{"compound": "cesium hydride (CsH₂)", "space_group": "C2/m", "method": "r²SCAN shifted to the HSE06 gap", "absorption threshold for vertical transitions at α = 1 μm⁻¹ [eV]": 3.59, "calculated offset of the absorption onset above the band gap [eV]": 0.07, "absorption threshold for vertical transitions at α = 10 μm⁻¹ [eV]": 3.89, "optical absorption coefficient for vertical transitions at a wavelength of 589 nm [per μm]": 0.00, "photovoltaic efficiency limit of a 0.5 μm film from direct optical transitions [%]": 0.9}
{"compound": "zirconium nitride (Zr₅N₆)", "space_group": "P-3m1", "method": "DFT-r2SCAN", "mean atomic volume [Å3/atom]": 12.3}
{"compound": "iron scandium chloride (Fe₂ScCl₈)", "space_group": "Cm", "method": "r²SCAN+U+rVV10 shifted to the HSE06 gap", "static refractive index n(0)": 1.91, "ε_∞": 3.64, "n(589 nm)": 1.89, "optical birefringence (λ → ∞)": 0.181, "optical birefringence at 589 nm": 0.135, "absorption threshold for vertical transitions at α = 1 μm⁻¹ [eV]": 1.64}
{"compound": "copper magnesium iron oxide (Cu₃MgFe₄O₁₂)", "space_group": "Im-3", "method": "r²SCAN+U", "mean atomic volume [Å3/atom]": 9.8}
{"compound": "La-Ru-Pd compound La₆Ru₂Pd", "space_group": "C2/m", "method": "DFT-r2SCAN", "ruthenium electric field gradient (V_zz) [×10²¹ V/m²]": -6.05, "EFG asymmetry (Ru)": 0.70, "magnitude of the Ru quadrupole coupling constant [MHz]": 67.3, "highest Ru NQR frequency [MHz]": 18.7, "palladium electric field gradient (V_zz) [×10²¹ V/m²]": -7.41, "EFG asymmetry (Pd)": 0.46}
{"compound": "yttrium scandium chromium oxide (YScCr₂O₆)", "space_group": "R3", "method": "r²SCAN+U", "minimum Cr–O interatomic distance [Å]": 1.97, "minimum Sc–O interatomic distance [Å]": 2.09, "minimum Y–O interatomic distance [Å]": 2.19}
{"compound": "InSbS4", "space_group": "Imma", "system": "at 300 K", "method": "DFT-r2SCAN", "a-axis phonon thermal conductivity κ_ph [W m-1 K-1]": 5.7, "lattice thermal conductivity along the b axis [W m-1 K-1]": 4.7, "c-axis lattice thermal conductivity [W m-1 K-1]": 4.3}
{"compound": "CuHgH₂F₆", "space_group": "P2₁/c", "method": "DFT-r2SCAN", "magnetic moment [μB per atom]": 0.00}